DFT results

With r2SCAN+U+rVV10, we obtain for CuMgTeSe₃O₁₀ (P-1) a cell volume of 433.9 Å³ and a number of atoms in the cell of 32.
With DFT (LDA), we obtain for Ba2SrSnN (R-3m) a cell volume (hexagonal axes) of 1328 Å³ and a number of formula units Z of 9.
Calculations on Mo₂Tc₂C₃ (P6₃/mmc) with DFT-r2SCAN yield a cell volume (14 atoms) of 150.6 Å³ and a volume per atom of 10.76 Å³.
Calculations on TiVSiGe (Pm) with PET-MAD-S 1.6 (machine-learned potential) yield a cell volume (Z = 1) of 57.56 Å³.
With MEAM (force field), we obtain for MnFe6 (C2/m) (remark: not the ground state) a cell volume of 166.0 Å³ and a number of formula units Z of 2.
With r2SCAN+rVV10, we obtain for ScHf₃S₆ (C2/m) a cell volume (20 atoms) of 395.0 Å³.
Calculations on NaInTe2 (C2) with PET-MAD-S 1.6 (machine-learned potential) yield a cell volume (Z = 2) of 265.3 Å³.
Calculations on Zr₄B₆Se (P-6m2) with DFT-r2SCAN yield a cell volume (11 atoms) of 130.3 Å³.
With r2SCAN+rVV10, we obtain for Cu2CdGeTe2Se2 (C2) a cell volume (16 atoms) of 405.9 Å³.
With revTPSS, we obtain for fluorite CdF₂ a cell volume (12 atoms) of 159.1 Å³ and a volume per atom of 13.26 Å³.
With DFT-PBEsol, we obtain for Mg₃AgZn₂ (P4/mmm) a cell volume of 104.4 Å³ and a number of atoms in the cell of 6.
With DFT-r2SCAN, we obtain for Ba₂FeN₃ (Cmce) a cell volume of 858.2 Å³ and a number of formula units Z of 8.
Calculations on ordered NiSe₀.₅S₂.₅ (P2₁) with DFT-PBE yield a cell volume (16 atoms) of 394.1 Å³.
Calculations on SrSn₅Te₆ (C2/m) with r2SCAN+rVV10 yield a cell volume of 787.4 Å³ and a number of formula units Z of 2.
With DFT-PBEsol, we obtain for MnAlO₃ (R-3) (remark: not the ground state) a cell volume (hexagonal axes, 30 atoms) of 282.4 Å³.
Calculations on Ca₂GeSiN₄ (I-42m) with DFT-r2SCAN yield a cell volume of 209.4 Å³, a number of formula units Z of 2 and a volume per atom of 13.09 Å³.
Calculations on ScIrF6 (Fm-3m) with DFT-r2SCAN yield a cell volume (32 atoms) of 513.0 Å³ and a volume per atom of 16.03 Å³.
Calculations on ScCr₂B₆ (P6/mmm) with DFT-r2SCAN yield a cell volume of 75.87 Å³ and a number of formula units Z of 1.
With r2SCAN+rVV10, we obtain for RbAgPb2Br6 (R3) a cell volume (hexagonal axes) of 1052 Å³ and a number of formula units Z of 3.
Calculations on AuCu₃InBi (P-6m2) with DFT-r2SCAN yield a cell volume (Z = 1) of 109.9 Å³.
Calculations on CaY2SnC (P4/mmm) with DFT-r2SCAN yield a cell volume (5 atoms) of 118.8 Å³.
Calculations on LiPt2Bi3 (R3m) with DFT-r2SCAN yield a cell volume (hexagonal axes, Z = 3) of 430.4 Å³ and a volume per atom of 23.91 Å³.
Calculations on ScGe2 (Cmcm) with DFT-r2SCAN yield a cell volume (12 atoms) of 220.6 Å³.
Calculations on Pb₂AlNbO₆ (Pmm2) with DFT-PBEsol yield a cell volume of 121.7 Å³ and a number of formula units Z of 1.